Within DFT-PBEsol, InRuGa (Cmcm) is found to have a unit cell volume of 193.4 Å³ and a number of atoms in the cell of 12.